DFT results

According to RPBE, GdPd [No. 63] has a unit cell volume of 192.6 Å³, a number of formula units Z of 4 and a volume per atom of 24.08 Å³.